{"compound": "BaPbSn2O6", "space_group": "Amm2", "method": "DFT-PBEsol", "cell volume (20 atoms) [Å³]": 277.4}
{"compound": "Fe", "space_group": "Fm-3m", "method": "DFT-PBE", "remark": "doubtful", "cell volume [Å³]": 40.91, "number of atoms in the cell": 4}
{"compound": "La2BiAlO6", "space_group": "P4/mmm", "method": "DFT-PBEsol", "cell volume [Å³]": 139.2, "number of formula units Z": 1, "volume per atom [Å³]": 13.92}
{"compound": "Li6CoBi2", "space_group": "P-62m", "method": "DFT-PBEsol", "cell volume [Å³]": 167.0, "number of formula units Z": 1}
{"compound": "RbNiCl3", "space_group": "P63/mmc", "method": "DFT-PBE", "cell volume (10 atoms) [Å³]": 259.9}
{"compound": "CaCu2Zn3O6", "space_group": "P31m", "method": "DFT-PBEsol", "cell volume (12 atoms) [Å³]": 147.9}
{"compound": "CsRb4F5", "space_group": "C2/m", "method": "DFT-r2SCAN", "cell volume [Å³]": 466.2, "number of atoms in the cell": 20}
{"compound": "IrB2 (iridium diboride)", "space_group": "Pmmn", "method": "MACE-MPA-0 (machine-learned potential)", "remark": "doubtful: it relaxed to a cell whose proportions differ from the given one's by over 8%", "cell volume [Å³]": 56.42, "number of formula units Z": 2}
{"compound": "LaYAu2Si2", "space_group": "P-6m2", "method": "DFT-r2SCAN", "cell volume [Å³]": 131.6, "number of formula units Z": 1, "volume per atom [Å³]": 21.93}
{"compound": "K2CdSe2O6", "space_group": "R-3m", "method": "revTPSS", "cell volume (hexagonal axes) [Å³]": 546.5, "number of formula units Z": 3}
{"compound": "Cu3SbTe4", "space_group": "C2/m", "method": "DFT-HSE06", "cell volume (16 atoms) [Å³]": 383.8}
{"compound": "CdClI", "space_group": "P2/m", "method": "PBEsol+D3", "cell volume (Z = 2) [Å³]": 166.8}
{"compound": "Al6N5As", "space_group": "Cm", "method": "DFT-r2SCAN", "cell volume [Å³]": 288.3, "number of formula units Z": 2}
{"compound": "MoNi2Al", "space_group": "P4/mmm", "method": "DFT-PBEsol", "cell volume (Z = 1) [Å³]": 48.67, "volume per atom [Å³]": 12.17}
{"compound": "Fr2CrBr4", "space_group": "I4/mmm", "method": "r2SCAN+U+rVV10", "cell volume [Å³]": 514.9, "number of atoms in the cell": 14}
{"compound": "CoNi2Sn2S2", "space_group": "C2/m", "method": "DFT-PBEsol", "cell volume (Z = 2) [Å³]": 217.2, "volume per atom [Å³]": 15.51}
{"compound": "Ca3ZnO4", "space_group": "P-43m", "method": "DFT-r2SCAN", "cell volume (8 atoms) [Å³]": 128.9}
{"compound": "Co2P (dicobalt phosphide)", "space_group": "Fm-3m", "method": "DFT-PBEsol", "cell volume (12 atoms) [Å³]": 132.0, "volume per atom [Å³]": 11.00}
{"compound": "Ge2SnS2Se", "space_group": "P3m1", "method": "PET-OMat-S (machine-learned potential)", "cell volume [Å³]": 141.0, "number of atoms in the cell": 6, "volume per atom [Å³]": 23.50}
{"compound": "AgGaTe2", "space_group": "I-42d", "method": "PET-OMAD-S (machine-learned potential)", "cell volume (Z = 4) [Å³]": 480.0}
{"compound": "BaHfGeO5", "space_group": "C2/c", "method": "DFT-r2SCAN", "cell volume [Å³]": 475.5, "number of atoms in the cell": 32, "volume per atom [Å³]": 14.86}
{"compound": "Ta2AgAl3", "space_group": "P6_3/mmc", "method": "EAM (force field)", "remark": "doubtful: it relaxed to a cell whose proportions differ from the given one's by over 8%", "cell volume [Å³]": 206.6, "number of formula units Z": 2, "volume per atom [Å³]": 17.22}
{"compound": "InGaNAs", "space_group": "P3m1", "method": "DFT-PBE", "cell volume [Å³]": 78.72, "number of atoms in the cell": 4}
{"compound": "YPd6Sb", "space_group": "P4/mmm", "method": "DFT-r2SCAN", "cell volume [Å³]": 133.6, "number of formula units Z": 1, "volume per atom [Å³]": 16.70}